First-principles data

Within r²SCAN, Cu3SiSe4 (I-42m) is found to have an imaginary dielectric function ε_2 (interband only) at 3 eV of 2.5 and an imaginary dielectric function ε_2 (interband only) at 5 eV of 6.1.
cubic Zn13In (No. 226) was studied in r²SCAN, where its imaginary dielectric function ε_2 (interband only) at 3 eV equals 15 and its imaginary dielectric function ε_2 (interband only) at 5 eV equals 2.2.
Within r²SCAN, orthorhombic Y7Rh2S2 (No. 44) is found to have an imaginary dielectric function ε_2 (interband only) at 0.5 eV of 49, an imaginary dielectric function ε_2 (interband only) at 0.75 eV of 41, an imaginary dielectric function ε_2 (interband only) at 1 eV of 32, an imaginary dielectric function ε_2 (interband only) at 1.25 eV of 25, an imaginary dielectric function ε_2 (interband only) at 1.5 eV of 18 and an imaginary dielectric function ε_2 (interband only) at 2 eV of 11.
tetragonal WFeAl (No. 107) was studied in r²SCAN, where its imaginary dielectric function ε_2 (interband only) at 3 eV equals 25 and its imaginary dielectric function ε_2 (interband only) at 5 eV equals 12.